Simulation summary

Calculations on ScPt₂Cd [P4/mmm, tetragonal] with r²SCAN yield a cell volume of 68.77 Å³ and a number of formula units Z of 1.
Calculations on AgIn₅Se₈ [P-42m, tetragonal] with GGA-PBE yield a cell volume of 421.4 Å³, a number of atoms in the cell of 14 and a volume per atom of 30.10 Å³.
Calculations on MgZn [Pmmn] with GGA-PBE yield a cell volume of 73.94 Å³, a number of atoms in the cell of 4 and a volume per atom of 18.48 Å³.
Calculations on Cu₂InSn [Pmc2₁, orthorhombic] with MACE-MPA-0 (machine-learned potential) yield a cell volume of 147.7 Å³, a number of atoms in the cell of 8 and a volume per atom of 18.46 Å³.
With r²SCAN, we obtain for LaNi₃Rh₂ [P6/mmm, hexagonal] a cell volume of 92.70 Å³ and a number of formula units Z of 1.
With r2SCAN+rVV10, we obtain for Ca3SbF4 [P4/mmm] a cell volume of 136.5 Å³ and a number of formula units Z of 1.
With GGA-PBEsol, we obtain for Sn₈Ge₄Pb₃Si [P3m1, trigonal] a cell volume (16 atoms) of 506.1 Å³.
Calculations on C₆HF₃N₄ [P2₁2₁2₁, orthorhombic] with r2SCAN+rVV10 yield a cell volume (56 atoms) of 693.8 Å³ and a volume per atom of 12.39 Å³.